r2SCAN+rVV10 run on K6HgO2 (space group P-31m) finished: EFG tensor eigenvalue Vzz for K = 4.35 ×10²¹ V/m², K-site field-gradient asymmetry parameter = 0.59, absolute value of eQV_zz/h at the potassium nucleus = 6.34 MHz, highest nuclear quadrupole resonance frequency of potassium = 3.35 MHz, EFG tensor eigenvalue Vzz for O = -0.34 ×10²¹ V/m², O-site field-gradient asymmetry parameter = 0.00
DFT (LDA) run on Ga2Al2AsSb3 (space group Pmm2), Pmm2 ordering finished: theoretical band gap = 0.21 eV
DFT-HSE06 run on MgCrP2O7 (space group P-1) finished: theoretical direct gap Eg^dir = 4.31 eV
r2SCAN+rVV10 run on RbDy2CuSe4 (space group Cmcm) finished: Rb a-axis RMS displacement at 298 K = 0.107 Å, square root of the b-axis mean-square displacement of Rb at 298 K = 0.109 Å, √⟨u_c²⟩ of Rb at 298 K = 0.144 Å, Dy a-axis RMS displacement at 298 K = 0.086 Å, square root of the b-axis mean-square displacement of Dy at 298 K = 0.095 Å, √⟨u_c²⟩ of Dy at 298 K = 0.093 Å
MS2 run on SrZrSi2O7 (space group C2) finished: directionally averaged hole effective mass (harmonic mean) = 2.699 m0
DFT-r2SCAN run on Ba2Mn3As2O2 (space group I4/mmm) finished: net magnetic moment μ = 0.00 μ_B/atom
r2SCAN+rVV10 shifted to the HSE06 gap run on C10H22N4S2 (space group P21/c) finished: absorption threshold for vertical transitions at α = 1 μm⁻¹ = 5.98 eV, theoretical absorption onset energy minus bandgap = 0.06 eV, absorption threshold for vertical transitions at α = 10 μm⁻¹ = 6.10 eV, direct contribution to the absorption coefficient at 589 nm = 0.00 per μm, ideal solar cell efficiency for a 0.5 μm thick absorber with direct absorption only = 0.0 %
DFT-r2SCAN run on Pr2CBr (space group P63/mmc) finished: unscreened intraband plasma energy = 3.35 eV, minimum principal-axis bare plasma energy ħω_p,min = 0.49 eV, lowest bulk plasmon energy = 10.02 eV, interband transition threshold = 0.92 eV, solar absorptance at zero transmittance = 65 %, visible transmittance T_vis at a film thickness of 10 nm = 52 %
DFT-r2SCAN run on RuRh3Al4 (space group Pmmm) finished: mean Ru Bader volume = 22.2 Å³, mean Rh Bader volume = 21.2 Å³, mean Al Bader volume = 4.9 Å³
r2SCAN+rVV10 run on Sb8Se9 (space group R-3m) finished: volume-specific absorption cross-section σ_abs/V of a small sphere in H₂O (400–700 nm) = 7.1 μm²/μm³, volume-specific absorption cross-section σ_abs/V of a small sphere in H₂O (700–1350 nm) = 1.8 μm²/μm³
rev-vdW-DF2 run on Ac2SiI2 (space group P-3m1) (remark: doubtful: the gap is so narrow that the bands may be inverted) finished: directionally averaged hole effective mass (harmonic mean) = 0.408 m0
r2SCAN+rVV10 run on NaCl(100) (Fm-3m) deposited on PrOI(001) (P4/nmm) finished: ideal work of separation = 0.243 J/m2, shortest nearest-neighbor distance across the interface = 3.21 Å, interface dipole Δ = 0.0568 eV
r2SCAN+rVV10 run on W(110) (Im-3m) deposited on SrTiO3(110) (Pm-3m) finished: shortest nearest-neighbor distance across the interface = 2.02 Å, interface dipole Δ = 0.98 eV
DFT-r2SCAN run on La3Cu8Zn (space group P3m1) finished: spectral reflectance R(λ) at 450 nm = 55 %, spectral reflectance R(λ) at 550 nm = 61 %, spectral reflectance R(λ) at 633 nm = 64 %, spectral reflectance R(λ) at 650 nm = 64 %
DFT-HSE06 run on TmFeO3 (space group Pnma) (remark: 4f moments left out) finished: largest magnitude of the magnetisation integrated over one Fe-centred atomic sphere = 3.98 μ_B
r2SCAN+rVV10 run on Ho2GeI2 (space group R-3m) finished: me* = 0.35 m0
DFT-HSE06 run on Pa3Rh3Sb4 (space group I-43d), Sb vacancy (V_Sb) finished: (+1/+2) CTL above the VBM = 0.34 eV, (+1/+2) CTL below the CBM = 0.57 eV
DFT-r2SCAN run on NaLi2SbCl6 (space group R3) finished: EFG tensor eigenvalue Vzz for Na = 0.082 ×10²¹ V/m², Na-site field-gradient asymmetry parameter = 0.00, absolute value of eQV_zz/h at the sodium nucleus = 0.207 MHz, highest nuclear quadrupole resonance frequency of sodium = 0.103 MHz, EFG tensor eigenvalue Vzz for Sb = -4.41 ×10²¹ V/m², Sb-site field-gradient asymmetry parameter = 0.00
DFT-HSE06 run on MgSi0.375Ge0.625N2 (space group Pna21), random alloy finished: theoretical band gap = 4.75 eV
r2SCAN + spin-orbit coupling run on elpasolite Cs2NaLaCl6 (space group Fm-3m), electrons (remark: The electrons are so heavy that they may hop rather than move in bands, which the calculation assumes) finished: Seebeck coefficient at 300 K and a carrier concentration of 1e+18 cm⁻³ = -921 μV/K, Seebeck coefficient at 300 K and a carrier concentration of 1e+19 cm⁻³ = -723 μV/K, Seebeck coefficient at 300 K and a carrier concentration of 1e+20 cm⁻³ = -526 μV/K
DFT-HSE06 run on PdHf3O8 (space group Pnc2) finished: theoretical direct gap Eg^dir = 2.28 eV
DFT-PBEsol run on CaTi3N4 (space group R-3m) finished: atomic volume = 10.2 Å^3/atom
DFT-r2SCAN run on Au2In (space group Cmc21) finished: product of resistivity and electron mean free path along the least favourable axis = 16.8 ×10⁻¹⁶ Ω m²
DFT-r2SCAN run on stannite Cu2MnSnS4 (space group I-42m) finished: √⟨u_c²⟩ of S at 298 K = 0.099 Å, rms thermal displacement of S atoms normal to the c axis at 298 K = 0.102 Å